DFT results

LDA gives NbSe (No. 194) a unit cell volume (4 atoms) of 67.56 Å³.
r2SCAN predicts that Na₂InBi (No. 225) has a unit cell volume (16 atoms) of 439.2 Å³ and a volume per atom of 27.45 Å³.
LDA gives Ba₃Sr₂Ti₅O₁₅ (No. 12) a unit cell volume (50 atoms) of 594.5 Å³.
r2SCAN predicts that Co₂NbGe (No. 225) has a unit cell volume of 209.3 Å³ and a number of formula units Z of 4.
r2SCAN predicts that rutile-type TaO₂ has a unit cell volume of 70.27 Å³, a number of formula units Z of 2 and a volume per atom of 11.71 Å³.
r2SCAN gives MgPdCu (No. 62) a unit cell volume of 173.5 Å³ and a number of formula units Z of 4.
PET-OMat-S (machine-learned potential) gives AgPS (No. 62) a unit cell volume of 255.3 Å³ and a number of formula units Z of 4.
r2SCAN predicts that Li2NpO4 (Imma) has a unit cell volume (Z = 4) of 334.0 Å³.
PET-OMat-S (machine-learned potential) predicts that AuGa₂ (No. 225) has a unit cell volume (12 atoms) of 238.0 Å³.
r2SCAN predicts that BaCaPH (No. 186) has a unit cell volume (Z = 2) of 215.0 Å³.
r2SCAN predicts that CaTiAs₂ (No. 166) has a unit cell volume (hexagonal axes) of 253.7 Å³, a number of atoms in the cell of 12 and a volume per atom of 21.14 Å³.
PBEsol predicts that CsRbCa₂As₂ (No. 99) has a unit cell volume (6 atoms) of 209.5 Å³.